Simulation summary

| Compound | Symmetry | Theory | Result |
|---|---|---|---|
| Ho6RuAu2 | P-62m | r²SCAN | unit cell volume 224.1 Å³; number of formula units Z 1 |
| Ho2Mn3Pd3 | P6_3/mmc | PBE | volume of the conventional unit cell 278.6 Å³; number of formula units Z 2; volume per atom 17.41 Å³ |
| Au2ZnGeS4 | Pmn21 | r²SCAN | unit cell volume (Z = 2) 349.4 Å³; volume per atom 21.84 Å³ |
| ZrIr2Fe | P4/mmm | PBEsol | cell volume 58.54 Å³; number of formula units Z 1 |
| ScSbSe2Te | R3m | PBE+D3(BJ) | volume of the unit cell (hexagonal axes) 399.0 Å³; number of atoms in the cell 15 |
| WNi | Cmcm | PET-OMat-S (machine-learned potential) | unit cell volume 107.0 Å³; number of atoms in the cell 8; volume per atom 13.37 Å³ |
| Co2Al3 | P-3m1 | GAM | cell volume V 67.54 Å³; number of formula units Z 1; volume per atom 13.51 Å³ |
| Ca2YC6 | I4/mmm | r²SCAN | unit-cell volume 268.7 Å³; number of atoms in the cell 18; volume per atom 14.93 Å³ |